Computed values

- AgAlCdTe3 in Cc, no. 9: at 0 K, r2SCAN largest clamped Pockels coefficient r 7.58 pm/V, largest clamped n³r 162.8 pm/V, clamped n³r over the permittivity along the field in the best direction 15.81 pm/V
- Tm3Sb5O12 in I-43m: at 0 K, r2SCAN largest clamped Pockels coefficient r 2.99 pm/V, largest clamped n³r over the permittivity along the field 1.69 pm/V, clamped n³r in the best direction 30.3 pm/V
- CdCu2SiTe4 in Pmn2_1, no. 31: at 0 K, r2SCAN+rVV10 largest clamped Pockels coefficient r 5.05 pm/V, clamped n³r in the best direction 164.2 pm/V, largest clamped n³r over the permittivity along the field 13.86 pm/V